Computed values

Mg3Ga2O6 (R3m) was studied in GW (G₀W₀@HSE06), where its calculated smallest direct gap equals 5.199 eV.
Within r²SCAN, Mg2In6Sn (P-1) is found to have a bulk modulus of 44 GPa.
Within r²SCAN+rVV10, In2S3 (P61) is found to have an energy above hull of 42 meV/atom, a cohesive energy of 3.64 eV/atom and a density of 4.21 g/cm³. When In2S3 (I41/amd) is measured, the cohesive energy is 3.45 eV per atom (heats of formation). When In2S3 (β, I41/amd) is measured, the density is 4.61 g/cm³.
Mg2Y (I4/mmm) was studied in HSE, where its density of states within about 0.2 eV of the Fermi level equals 0.597 states/eV per atom, its mean Fermi velocity equals 6.129 10⁵ m/s, its shear modulus (Hill average) equals 23.56 GPa, its Young's modulus (Hill average) equals 59.00 GPa, its elastic constant C11 equals 64.97 GPa and its elastic constant C12 equals 17.45 GPa.
Within r²SCAN+rVV10 shifted to the HSE06 gap, BiSe2 (C2/m) is found to have a calculated onset above band gap of 0.06 eV, an onset of direct absorption at 10 per μm of 1.72 eV, a direct absorption at 589 nm of 25 per μm and an efficiency of an ideal solar cell 0.5 μm thick by direct absorption of 30.5 %.
RbSrSnSe3 (Cmcm) was studied in r²SCAN+rVV10, where its mean Bader basin volume (Rb) equals 30.1 Å³, its mean Bader basin volume (Sr) equals 20.2 Å³, its mean Bader basin volume (Sn) equals 24.0 Å³ and its mean Bader basin volume (Se) equals 43.4 Å³.
Within r²SCAN, ScFeC2 (P4/nmm) is found to have an interband ε2 (0.5 eV) of 30, an interband ε2 (0.75 eV) of 21, an interband ε2 (1 eV) of 27, an interband ε2 (1.25 eV) of 32, an interband ε2 (1.5 eV) of 25 and an interband ε2 (2 eV) of 18.
Zr2InS (R3m) was studied in r²SCAN, where its reflectance (450 nm) equals 52 %, its reflectance (550 nm) equals 55 %, its reflectance (633 nm) equals 55 % and its reflectance (650 nm) equals 55 %.
Within GGA-PBEsol, ordered Ti0.5Zr0.5 (Pmma) is found to have a volume of 19.6 Å³ per atom.
Li4Sc3PuSe8 (R-3m) was studied in r²SCAN, where its site moments (Pu) equals 4.75 μB.
Within r²SCAN, ScPt2Si2 (P4/nmm) is found to have a mean interband ε2 from 800 to 2500 nm of 21.
Within r²SCAN, a self-trapped electron in beta-Li3TaO4 (C2/c) is found to have a trapping energy of 1.01 eV, a level below conduction band of 2.45 eV and a distortion energy of 1.44 eV.
F on S's site in cinnabar (HgS) (P3221) (in the growth that favours it most) was studied in r²SCAN+rVV10 with HSE06 band edges, where its formation energy with Fermi level at valence band top (charge +1) equals -0.36 eV, its formation energy with Fermi level at valence band top (charge 0) equals 1.48 eV and its formation energy with Fermi level at valence band top (charge -1) equals 2.34 eV.
Within Meep, on r²SCAN with the gap of HSE06, Pt5P5HS5Cl2 (Pc) is found to have a wire-grid extinction ratio at 248 nm of 44.5 dB and a wire-grid transmittance at 248 nm of 42 %.
LaAu2Ge2 (I4/mmm) was studied in r²SCAN, where its mean Bader charge (La) equals 1.62 e, its mean Bader charge (Au) equals -0.70 e and its mean Bader charge (Ge) equals -0.11 e.
SrAl2S4 (Cccm) was studied in r²SCAN+rVV10, where its volume equals 23.2 Å³ per atom.
Within r²SCAN, LiNpS2 (I4_1/amd) is found to have an energy above hull of 36 meV/atom, a cohesive energy of 4.86 eV/atom, a density of 5.77 g/cm³ and a formation energy with spin-orbit coupling of -1.848 eV/atom.
Within r²SCAN+U, Cu2Mn3Sn(PO4)6 (P1) is found to have a mean Bader basin volume (Cu) of 10.8 Å³, a mean Bader basin volume (Mn) of 7.4 Å³, a mean Bader basin volume (Sn) of 9.7 Å³, a mean Bader basin volume (P) of 2.8 Å³ and a mean Bader basin volume (O) of 14.9 Å³.
AgCu2TaTe4 (P-42m) was studied in r²SCAN, where its volume equals 28.6 Å³ per atom.
Within r²SCAN, ScCuGe (P6_3mc) is found to have a bulk modulus of 112 GPa.
BaMn2P2 (I4/mmm) was studied in r²SCAN+D4, where its formation energy equals -1.05 eV per atom.
Sn5Si7 (P3m1) was studied in r²SCAN, where its volume equals 25.9 Å³ per atom.
Within HSE06, on the structure from r²SCAN+U, of the electrons alone, at long wavelengths, Mn2Sc3AlO8 (P4_332) is found to have a refractive index of 1.929 and a birefringence of 0.000.
Within r²SCAN+rVV10, Tl4UTe5 (I4/m) is found to have an electrons per atom (filled shells, Te 5s) of 1.7, a band centre from the Fermi level (filled shells, Te 5s) of -10.80 eV, an electrons per atom (filled shells, Te 5p) of 4.2 and a band centre from the Fermi level (filled shells, Te 5p) of -2.16 eV.
MgPd14Ga (P4/mmm) was studied in r²SCAN, where its reflectance (450 nm) equals 61 %, its reflectance (550 nm) equals 66 %, its reflectance (633 nm) equals 69 % and its reflectance (650 nm) equals 69 %.
Within r²SCAN, Sr(OH)2 (Pnma) is found to have a field gradient Vzz (Sr) of 2.29 ×10²¹ V/m², a field gradient's asymmetry (Sr) of 0.25, a quadrupole coupling size (Sr) of 16.9 MHz and a highest NQR line (Sr) of 2.80 MHz.
Mn2PdTe4 (C2/m) was studied in r²SCAN, where its elastic constant (C44) equals 21.9 GPa, its elastic constant (C55) equals 17.4 GPa, its elastic constant (C66) equals 13.4 GPa, its elastic constant (C15) equals -6.8 GPa, its elastic constant (C25) equals 6.4 GPa and its elastic constant (C35) equals 2.2 GPa.
Within r²SCAN, Sr3LaAl3TaO12 (Amm2) is found to have a states at the Fermi level per eV per atom of its element (Sr 4d) of 0.035, a states at the Fermi level per eV per atom of its element (La 5d) of 0.048, a states at the Fermi level per eV per atom of its element (La 4f) of 0.032, a states at the Fermi level per eV per atom of its element (Al 3p) of 0.006, a states at the Fermi level per eV per atom of its element (Ta 5d) of 0.006 and a states at the Fermi level per eV per atom of its element (O 2p) of 0.41.
La2IrPdC (P4/mmm) was studied in r²SCAN (remark: metallic, and in good metals electrons carry most of the heat), where its bulk over shear modulus equals 2.80, its longitudinal sound speed equals 4.24 km/s, its transverse sound speed equals 2.09 km/s, its mean sound speed equals 2.34 km/s, its Debye temperature equals 250 K and its minimum lattice thermal conductivity equals 0.60 W/(m K).
CuZnW2O8 (P1) was studied in Boltzmann equation in r²SCAN+U, where its share of the lattice thermal conductivity that is tunnelling between modes at 300 K by the Boltzmann equation in r2SCAN+U equals 8.42 % and its mean width of the phonons, as a share of their frequency, at 300 K by the Boltzmann equation in r2SCAN+U equals 2.36 %.
Pt2Se (Pnma) was studied in r²SCAN, where its magnetic moment equals 0.00 μB per atom.
Within r²SCAN+rVV10, SrCuAs(0001) with a PbF2(111) overlayer is found to have a work of separation of 1.00 J/m², a shortest distance across of 2.35 Å and an interface dipole of 1.04 eV.